1. orthorhombic Y2HfS5 [Cmcm, No. 63]: r2SCAN+rVV10 electron effective mass 0.66 electron masses
2. trigonal TlBiCr2O8 [P-3, No. 147]: DFT (r2SCAN) electron effective mass 1.60 electron masses
3. triclinic C16H16N2O4 [P-1, No. 2]: HISS (remark: doubtful) electron effective mass 3.47 electron masses
4. monoclinic Sr2UPuO6 [P21/c, No. 14]: r2SCAN+U electron effective mass 3.00 electron masses
5. triclinic C14H15BrN2O [P-1, No. 2]: r2SCAN+rVV10 electron effective mass 5.40 electron masses
6. monoclinic Li3Cu2FeO6 [C2/m, No. 12]: r2SCAN+U electron effective mass 3.20 electron masses
7. monoclinic Rb2Pu2ZrSe6 [C2/m, No. 12]: r2SCAN+rVV10 electron effective mass 5.40 electron masses
8. RbZn2BO3Cl2 [R32]: DFT (PBEsol) electron effective mass 0.48 electron masses
9. monoclinic Rb2LaYSe4 [P2/m, No. 10]: r2SCAN+rVV10 electron effective mass 0.63 electron masses
10. orthorhombic YTaO4 [Cmc21, No. 36]: DFT (PBEsol) (remark: doubtful) electron effective mass 1.63 electron masses
11. orthorhombic AuCuO [Cmcm, No. 63]: DFT (r2SCAN) (remark: doubtful: the gap is so narrow that the bands may be inverted) electron effective mass 0.67 electron masses
12. monoclinic Sr3MgRu2O9 [P21/c, No. 14]: DFT (r2SCAN) electron effective mass 3.40 electron masses
13. BaCa3S4 [P4/mmm]: r2SCAN+rVV10 electron effective mass 0.46 electron masses
14. MgSn2Te3 [Fddd]: r2SCAN+rVV10 electron effective mass 0.24 electron masses
15. monoclinic C6H6ClN [P21/c, No. 14]: r2SCAN+rVV10 electron effective mass 7.40 electron masses
16. triclinic Zn3CdO2SeS [P1, No. 1]: DFT (PBEsol) electron effective mass 0.09 electron masses
17. orthorhombic CaGa2Se2S2 [Cccm, No. 66]: DFT (r2SCAN) electron effective mass 0.45 electron masses
18. tetragonal Sr2TaNbN2O4 [P4cc, No. 103]: DFT (PBEsol) electron effective mass 0.52 electron masses
19. trigonal Ba3SrSb2O9 [P-3m1, No. 164]: DFT (r2SCAN) electron effective mass 0.33 electron masses
20. orthorhombic Cs3Na6SbAs2O12 [I222, No. 23], +3% shear strain between [010] and [001]: DFT (r2SCAN) electron effective mass 0.53 electron masses
21. tetragonal BeHgZn2Te4 [P-4m2, No. 115]: M11-L electron effective mass 0.21 electron masses
22. triclinic CdGaAlSTe3 [P1, No. 1]: DFT (r2SCAN) electron effective mass 0.20 electron masses
23. tetragonal NaPuMoO4(SO4) [I-4, No. 82]: DFT (r2SCAN) electron effective mass 3.90 electron masses
24. orthorhombic Mg4SSe2Te [C222, No. 21], -0.8% uniaxial strain along [001]: DFT (r2SCAN) electron effective mass 0.24 electron masses